Crystal  Space group  Functional  Result
CaRh2Cu4  I4/mmm, no. 139  r²SCAN  nearest neighbours (Cu–Cu) 2.47 Å; nearest neighbours (Rh–Rh) 2.53 Å; nearest neighbours (Ca–Cu) 2.75 Å
ScNi3B2  Imma, no. 74  r²SCAN  nearest neighbours (Ni–B) 2.05 Å; nearest neighbours (Sc–B) 2.60 Å
NaPbCd2Cl8  P2/m, no. 10  r2SCAN+rVV10  nearest neighbours (Cd–Cl) 2.58 Å; nearest neighbours (Pb–Cl) 2.69 Å; nearest neighbours (Na–Cl) 2.72 Å
FrReO4  I4_1/a, no. 88  r²SCAN  nearest neighbours (Re–O) 1.73 Å; nearest neighbours (Fr–O) 3.18 Å
Ba2LuO4  I4/mmm  r²SCAN  nearest neighbours (Lu–O) 2.14 Å; nearest neighbours (Ba–O) 2.58 Å
Ba2NiPdIn4  Amm2, no. 38  r²SCAN  nearest neighbours (Ni–In) 2.66 Å; nearest neighbours (Pd–In) 2.79 Å; nearest neighbours (Ba–Ni) 3.20 Å; nearest neighbours (Ba–Pd) 3.23 Å
Fe3AuN  Pm-3m, no. 221  r²SCAN  nearest neighbours (Fe–N) 1.94 Å; nearest neighbours (Fe–Au) 2.74 Å
Ca2LaAu3  P4/mmm  r²SCAN  nearest neighbours (Ca–Au) 3.14 Å; nearest neighbours (La–Au) 3.21 Å
MgNb3S6  P6_322, no. 182  r²SCAN  nearest neighbours (Nb–S) 2.47 Å; nearest neighbours (Mg–S) 2.56 Å
BaZr2O5  C2/m, no. 12  r²SCAN  nearest neighbours (Zr–O) 1.94 Å; nearest neighbours (Ba–O) 2.67 Å
Sr2NiAgSn4  Amm2, no. 38  r²SCAN  nearest neighbours (Ni–Sn) 2.53 Å; nearest neighbours (Ag–Sn) 2.69 Å; nearest neighbours (Sr–Sn) 3.44 Å; nearest neighbours (Sr–Ag) 3.47 Å
Pr4O4S3  Amm2, no. 38  r²SCAN  nearest neighbours (S–S) 2.15 Å; nearest neighbours (Pr–O) 2.32 Å; nearest neighbours (Pr–S) 3.07 Å